Simulation summary

| Crystal | Space group | System | Method | Remark | Result |
|---|---|---|---|---|---|
| Cu3SeF8 | #21 | on the lattice of Cu3TeF8 | r²SCAN | - | DOS within ~0.4 eV of E_F 0.296 states/eV per atom; spin polarization near the Fermi level -97.34 %; largest atomic spin magnetic moment 0.374 μ_B |
| Zn8TeSe7 | #216 | Al_{Zn} center, site 16e at 0.13 0.13 0.13, in the growth that favours it most | r2SCAN with HSE06 band edges | further charges may be stable | defect formation energy at the valence band maximum (q = +1) -1.32 eV; defect formation energy at the valence band maximum (q = 0) 0.79 eV |
| SrAuGe2 | Cmcm | - | r²SCAN | - | elastic tensor component C11 81.1 GPa; elastic tensor component C12 42.7 GPa; elastic tensor component C13 49.5 GPa; elastic tensor component C22 114 GPa; elastic tensor component C23 76.7 GPa; elastic tensor component C33 77.7 GPa |
| BaPaZnP3 | #11 | - | r2SCAN+rVV10 | - | atomic volume 26 A^3/atom |
| PbFCl-type GdOCl | - | (100) facet, 5.8 Å film | PBEsol+SOC | - | largest atomic spin magnetic moment 6.744 μ_B; max. abs. orbital moment on a single atom 0.025 μ_B |
| Au2Ge3Si2 | #51 | - | r²SCAN | - | net spin moment 0.0 Bohr magnetons per atom |
| VPd | #51 | +1.5% uniaxial strain along [100], other dimensions held | optPBE-vdW | - | lowest ω_opt(Γ) (< 0 if imaginary) 37.49 1/cm |
| BiMnInO6 | #163 | - | r2SCAN+U | without LO-TO splitting | highest-frequency Γ mode without LO–TO splitting 678 1/cm |
| NiCo3(PO4)4 | #6 | - | r2SCAN+U | - | rigidity modulus 56.4 GPa; elastic modulus (E) 132 GPa; Poisson's ratio σ 0.17; calculated density 3.90 g/cm3; modulus of hydrostatic compression 64.2 GPa; elastic anisotropy (universal index) 0.32 |
| AuSb5 | #12 | - | r2SCAN+rVV10 | - | electron occupation of the 5d subshell per gold atom 9.6; band center ε_5d − E_F of occupied Au states -4.76 eV; electron occupation of the 5s subshell per antimony atom 1.8; band center ε_5s − E_F of occupied Sb states -9.23 eV; electron occupation of the 5p subshell per antimony atom 3.2; band center ε_5p − E_F of occupied Sb states -3.31 eV |
| Nb2OsPtSn2 | #122 | - | r2SCAN + spin-orbit coupling | - | VB spin splitting 5 meV; valence-band linear Rashba/Dresselhaus spin-splitting coefficient 0.21 eV Å; spin-splitting energy ΔE (CB) 0.00 meV |
| BaSb2Cl12 | P1 | - | r2SCAN+rVV10 | - | ⟨V_Bader⟩(Ba) 27.3 Å³; ⟨V_Bader⟩(Sb) 12.4 Å³; ⟨V_Bader⟩(Cl) 30.5 Å³ |
| TaO2 (110)/MgMoO4 (110) interface | - | - | r2SCAN+rVV10 | - | shortest nearest-neighbor distance across the interface 1.93 angstrom; interface dipole barrier 1.05 eV |
| (H3O)3Cd3(HCl)3I6ClF2 | #8 | - | r2SCAN+rVV10 | - | E_compound − E_competing phases 29 meV/atom |
| amorphous Hf47Si39Al14 oxide | - | - | r2SCAN+rVV10 | a learned potential made the glass | mass density (ρ) 5.655 g/cm3; elastic modulus (E) 102.071 GPa; average cation coordination number 5.054; mean bond length ⟨d⟩ 1.917 angstrom; formation energy per atom -3.315 eV per atom |
| Y2Mn2Ga2C | #12 | - | BEEF-vdW | doubtful: the result may owe much to the strain of another method's geometry | largest atomic spin magnetic moment 2.231 μ_B |
| HfRuGe | #62 | +1% biaxial strain in the (100) plane | r2SCAN+SOC | - | DOS within ~0.4 eV of E_F 0.336 states/eV per atom |
| YZrAs | #129 | - | SCAN | - | DOS within ~0.2 eV of E_F 0.826 states/eV per atom |
| Ba contact on GaP (110) | - | - | r2SCAN with HSE06 band edges | this method failed a lab check: a barrier's change between two contacts on one III–V crystal; this method failed a lab check: a barrier's change between two nitrides or other such compounds on Si or Ge | barrier height Φ_Bn 1.06 eV; barrier height Φ_Bp 1.17 eV |
| Ti2Pd2Au | #63 | - | r²SCAN | - | degree of cancellation of the positive thermal expansivity contribution by negative-γ phonon modes at T = 300 K (r2SCAN meta-GGA) 0.00 %; α_V/3 at 300 K (r2SCAN, full QHA) 12.7 ppm/K |
| AgMgF4 | P21/c | - | r²SCAN | - | elastic tensor component C44 24.2 GPa; elastic tensor component C55 31.0 GPa; elastic tensor component C66 67.2 GPa; elastic tensor component C15 15.6 GPa; elastic tensor component C25 -1.8 GPa; elastic tensor component C35 21.4 GPa |
| BiZn23Fe3O30 | #8 | - | r2SCAN+U | - | computed band-gap energy 0.3 eV |
| Na2HgBr2Cl2 | Cmmm | - | HSE | - | computed band-gap energy 2.8 eV |
| monolayer SnS on Ca2N | - | - | r2SCAN+rVV10 | the sheet didn't stay whole | unrelaxed W_sep 2.262 J m⁻²; interlayer distance 2.718 angstrom; contact work function 3.595 eV; vacuum level (VL) shift due to the added sheet 0.420 eV |